| compound | symmetry | case | method | atomic volume [Å³/atom] |
|---|---|---|---|---|
| LaNi2GeAs | P4/nmm | - | DFT (r2SCAN) | 16.9 |
| Zn2AcCa | Fm-3m, no. 225 | - | DFT (r2SCAN) | 27.4 |
| NiO2 | P6_3mc, no. 186 | -0.75% biaxial strain in the (0001) plane | r2SCAN+D3(BJ) | 9.7 |
| PtMg2Te | R-3m, no. 166 | - | DFT (r2SCAN) | 22.3 |
| InAu4Ag4 | I4/mmm, no. 139 | - | DFT (r2SCAN) | 17.8 |
| TlK2AsTe3 | P2_13, no. 198 | - | r2SCAN+rVV10 | 36.0 |
| Ga5PtLa | P4/mmm, no. 123 | - | PET-OMat-S (machine-learned potential) | 20.3 |
| FeMoO4F | P4/nmm | - | r2SCAN+U | 13.6 |